PBEsol predicts that hexagonal ordered Ba$_{0.875}$Ca$_{0.125}$O (P-6m2) has a volume of 19.1 Å³ per atom. r²SCAN gives orthorhombic MnFeB$_{2}$ (Amm2) a volume of 8.3 Å³ per atom. r²SCAN gives monoclinic Hf$_{3}$Zn$_{2}$Ga$_{4}$ (C2/m) a volume of 16.7 Å³ per atom. r²SCAN gives hexagonal Cr$_{4}$SnGeC$_{2}$ (P-6m2) a volume of 12.8 Å³ per atom.